| crystal | symmetry | system | method | remark | result |
|---|---|---|---|---|---|
| CaCd2As2 | P-3m1, no. 164 | at 300 K | DFT (r2SCAN) | - | third- to second-order force ratio F3/F2 in percent at classical thermal displacements 23; 4ph percentage of the scattering rate of heat-carrying modes 8; percentage of lattice thermal conductivity from wave-like tunnelling 6 |
| C13H12N2O | P-1 | - | hybrid DFT (HSE06) | - | calculated minimum vertical gap between the valence and conduction bands 4.19 eV; calculated E_gap with SO coupling 4.17 eV |
| Zr6MnSn2 | P-62m | - | DFT (r2SCAN) | - | calculated band-gap energy 0.00 eV |
| Cs3RbSr4Sb4 | I4mm | - | DFT-PBEsol | - | V/N 45.7 Å³ per atom |
| Pd8Li | I4/mmm, no. 139 | - | MACE-MPA-0 (machine-learned potential) | - | bulk elastic modulus 120 GPa |
| Sc3BiSb2 | C2/c, no. 15 | - | r²SCAN+rVV10 | - | L* (CIELAB colour) 73; redness (a*) 1; b* -1; C*ab 1 |
| Sr4ON | P2/m | (111) surface | DFT (r2SCAN) | - | surface energy 0.37 J/m2 |
| Eu2ZnP2 | Cmc21 | - | DFT (r2SCAN) | - | logarithmic volume derivative of the magnetic moment 0.01; bulk modulus 54.3 GPa |
| Zn5TeSe4 | I-4m2 | Al on Zn's site, site 4e at 0 0 0.4, in the growth that favours it most | r²SCAN with HSE06 band edges | - | E_form (EF at midgap) -0.14 eV |
| MgScNb2N4 | P2/m, no. 10 | - | DFT (r2SCAN) | - | free-carrier plasma frequency 5.26 eV; RMS Fermi velocity 5.45 ×10⁵ m/s; product of resistivity and mean free path 10.5 ×10⁻¹⁶ Ω m²; ħω_p,min 3.50 eV; largest intraband plasma frequency 5.98 eV; resistivity–mean free path product along the best axis 8.20 ×10⁻¹⁶ Ω m² |
| Si4N2O5 glass | - | Pt dopant on a Si site | hybrid DFT (HSE06) | this method failed its lab check in oxides; a learned potential made the glass; HSE06 spreads holes too much in silica | std. dev. of the +1/0 charge transition level (above VBM, over sites) 0.62 eV; std. dev. of the 0/-1 charge transition level (above VBM, over sites) 0.42 eV; std. dev. of the -1/-2 charge transition level (above VBM, over sites) 0.68 eV |
| Al3O3N | Pnma, no. 62 | electrons | r²SCAN with spin–orbit coupling | - | Seebeck coefficient α for a doping density of 1e+18/cm³ at 600 K -459 μV K⁻¹; Seebeck coefficient α for a doping density of 1e+19/cm³ at 600 K -265 μV K⁻¹; Seebeck coefficient α for a doping density of 1e+20/cm³ at 600 K -101 μV K⁻¹ |